Simulation summary

r²SCAN run on tetragonal Rh2KAs2 (I4/mmm) finished: unit cell volume = 214.7 Å³, number of formula units Z = 2
SevenNet-0 (machine-learned potential) run on monoclinic CoFe5MnGe (P2/m) finished: unit cell volume = 186.2 Å³, number of atoms in the cell = 16